Cr$_{2}$SiO$_{4}$ (chromium(II) orthosilicate) (P$\bar{1}$) by PBE+U → density 3.82 g/cm³
ReO3 (P63/mmc) by GGA-PBE → density 7.20 g/cm³, energy above competing phases 473 meV/atom, cohesive energy 5.50 eV/atom, states at Fermi level 0.38 per eV per atom; vs expt.: ReO3 (Pm-3m): density 7.43 g/cm³
MnKCs$_{2}$O$_{4}$ (Pmn2$_{1}$) by r2SCAN+U → density 4.16 g/cm³, energy above competing phases 22 meV/atom
Sn$_{2}$Pt$_{3}$Te$_{2}$ (P$\bar{3}$m1) by r2SCAN+rVV10 → density 11.56 g/cm³, energy above competing phases 18 meV/atom, cohesive energy 4.85 eV/atom, states at Fermi level 0.37 per eV per atom
LiAg2TaO4 (C2/c) by GGA-PBE → density 7.28 g/cm³, energy above competing phases 8 meV/atom, cohesive energy 5.13 eV/atom
AcKF$_{4}$ (I4$_{1}$/amd) by r²SCAN → density 5.18 g/cm³, energy above competing phases 18 meV/atom, cohesive energy 5.35 eV/atom
Ni$_{3}$NaO$_{6}$ (C2/m) by r²SCAN → density 4.23 g/cm³, cohesive energy 4.29 eV/atom
WTi$_{5}$Si$_{4}$ (P4/m) by r²SCAN → density 5.99 g/cm³, energy above competing phases -19 meV/atom, cohesive energy 5.77 eV/atom, states at Fermi level 0.45 per eV per atom
S$_{4}$O$_{5}$F$_{8}$ (P1) by PBE+D3 → density 2.11 g/cm³
Mn2O3 (Pbcn) by r2SCAN+U+rVV10 → density 5.28 g/cm³; vs expt.: Mn2O3 (α, Ia-3): density 4.89 g/cm³ (298 K)
Ga$_{3}$Pd$_{5}$ (Pbam) by GGA-PBE → density 10.25 g/cm³, energy above competing phases 11 meV/atom, cohesive energy 3.93 eV/atom, states at Fermi level 0.43 per eV per atom
LiZnSiPN4 (Pc) by r2SCAN+rVV10 → density 4.01 g/cm³, energy above competing phases 9 meV/atom, cohesive energy 4.87 eV/atom
ordered Rb$_{0.25}$Li$_{0.75}$Br (I$\bar{4}$2m) by r²SCAN → density 3.12 g/cm³, energy above competing phases 51 meV/atom, cohesive energy 3.11 eV/atom
TaAu$_{2}$RbSe$_{4}$ (Ama2) by GGA-PBE → density 6.42 g/cm³, energy above competing phases 4 meV/atom, cohesive energy 3.83 eV/atom
Ti$_{3}$SeBr$_{7}$ (P3m1) by r2SCAN+rVV10 → density 4.56 g/cm³, energy above competing phases -22 meV/atom, cohesive energy 3.98 eV/atom
ordered ZrBr$_{1.5}$Cl$_{0.5}$ (P2$_{1}$/m) by r2SCAN+rVV10 → density 5.05 g/cm³, energy above competing phases 22 meV/atom, cohesive energy 4.58 eV/atom
HgAsO$_{3}$ (R3) by r²SCAN → density 6.54 g/cm³, cohesive energy 3.37 eV/atom
Zr5CdPb3 (P63/mcm) by r²SCAN → density 9.66 g/cm³, energy above competing phases -10 meV/atom, cohesive energy 4.57 eV/atom, states at Fermi level 0.67 per eV per atom
CaPI (P2$_{1}$/m) by rev-vdW-DF2 → density 4.01 g/cm³, energy above competing phases 68 meV/atom, states at Fermi level 0.09 per eV per atom
LiBCl4 (I-4) by r2SCAN+rVV10 → density 2.00 g/cm³, energy above competing phases 31 meV/atom, cohesive energy 3.65 eV/atom
NiCs$_{2}$O$_{3}$ (Cmcm) by r²SCAN → density 4.71 g/cm³, cohesive energy 3.58 eV/atom
ScEuO$_{3}$ (R3c) by r²SCAN → density 6.22 g/cm³, energy above competing phases 33 meV/atom, cohesive energy 6.41 eV/atom
In$_{5}$Ni$_{3}$Cs$_{2}$ (R$\bar{3}$m) by r²SCAN → density 4.70 g/cm³, energy above competing phases 17 meV/atom, cohesive energy 2.96 eV/atom, states at Fermi level 0.38 per eV per atom
OsIrB2 (P-6m2) by r²SCAN → density 15.98 g/cm³, energy above competing phases 34 meV/atom, cohesive energy 7.13 eV/atom, states at Fermi level 0.33 per eV per atom
W$_{3}$Li$_{2}$Na$_{4}$O$_{12}$ (C2/c) by r²SCAN → density 5.63 g/cm³, energy above competing phases 43 meV/atom, cohesive energy 5.44 eV/atom
GeVO$_{4}$ (I4$_{1}$md) by r2SCAN+rVV10 → density 5.47 g/cm³, energy above competing phases 3 meV/atom, cohesive energy 5.69 eV/atom
AlCoTcSi (F$\bar{4}$3m) by GGA-PBEsol → density 7.36 g/cm³, states at Fermi level 0.49 per eV per atom
Ga2GeI8 (C2/m) by rev-vdW-DF2 → density 4.65 g/cm³, energy above competing phases 8 meV/atom
WB2O6 (Cm) by r2SCAN+rVV10 → density 3.80 g/cm³, cohesive energy 6.63 eV/atom
Cu$_{7}$Rb$_{2}$Te$_{2}$S$_{4}$ (Cmm2) by r²SCAN → density 5.39 g/cm³, energy above competing phases 15 meV/atom, cohesive energy 3.50 eV/atom, states at Fermi level 0.38 per eV per atom
Os3Be5Si (P-62m) by r²SCAN → density 11.64 g/cm³, energy above competing phases 143 meV/atom, cohesive energy 5.58 eV/atom, states at Fermi level 0.23 per eV per atom
Ti3Cu (P4/mmm) by GGA-PBE → density 5.41 g/cm³, cohesive energy 4.91 eV/atom, states at Fermi level 0.82 per eV per atom